First-principles data

We ran r2SCAN+rVV10 on tetragonal SrNb$_{4}$O$_{6}$(001) on top of orthorhombic AuSn$_{4}$(010) and found that its work of separation is 1.07 J/m², its shortest distance across is 3.37 Å and its contact potential is -2.32 eV.